Computed values

| crystal | symmetry | method | ΔE_ads(NH3) at the r²SCAN level [eV] |
|---|---|---|---|
| Sr3Ru4Ge4 (110) surface | I-43m, cubic | r²SCAN | -0.91 |